DFT results

We ran r2SCAN on Ti2Ta4CN5 in P3m1 (remark: another spin order may be lower) and found that its net magnetic moment is 1.67 μB/formula unit. We ran r2SCANh on Ga$_{2}$GeTe in I-42d and found that its net magnetic moment is 0.00 μB/formula unit.